- rhombohedral InGa5P2As4 (space group R3): DFT (PBEsol) conventional cell volume (hexagonal axes, Z = 3) 814.0 Å³
- ZnCaSi2O6 clinopyroxene: HSE06 hybrid DFT cell volume V 449.2 Å³, number of atoms in the cell 40
- hexagonal CaBaNH (space group P63mc): DFT (PBEsol) cell volume 149.8 Å³, number of formula units Z 2
- rhombohedral Pt3Co3Fe (space group R3m): EAM (force field) unit cell volume (hexagonal axes, Z = 3) 266.0 Å³
- rhombohedral ordered Mg0.25Zn0.75O (space group R3m): r2SCAN meta-GGA unit-cell volume (hexagonal axes) 283.3 Å³, number of atoms in the cell 24
- GeSi2 (space group P-3m1): vdW-DF3-opt2 unit cell volume 126.5 Å³, number of atoms in the cell 6
- orthorhombic AlNiB (space group Cmcm): DFT (PBE) unit-cell volume 129.0 Å³, number of atoms in the cell 12
- YAgCd2Te4 (space group P3m1): r2SCAN+rVV10 cell volume 263.7 Å³, number of formula units Z 1